With r²SCAN, we obtain for MnNi7H2 (space group Fm-3m) a V/N of 9.2 Å^3/atom.
With r²SCAN, we obtain for MgS2 (space group Pnma, orthorhombic) a V/N of 19.9 Å^3/atom.